Cu2 Mg1 Sr1 Zn2 (space group P$\bar{3}$m1) by HISS => volume of the unit cell (Z = 1) 120.9 Å³
Al1 Mo1 V4 (space group P4/mmm) by r²SCAN => conventional cell volume 83.37 Å³, number of formula units Z 1
Nb2 Ru1 Ta2 (space group I4/mmm) by r²SCAN => volume of the conventional unit cell (Z = 2) 169.6 Å³
Au2 In1 (space group I4/mmm) by PBEsol+D3(BJ) => cell volume 108.1 Å³, number of atoms in the cell 6